Q: What does DFT (PBE) give for PtFe5 (No. 65)?
A: The unit cell volume is 151.5 Å³, the number of atoms in the cell is 12 and the volume per atom is 12.62 Å³.

Task: estimate the DFT (PBEsol) result for MnFe2Al (No. 225) (remark: not the ground state).
Answer: unit cell volume (16 atoms) 175.7 Å³ and volume per atom 10.98 Å³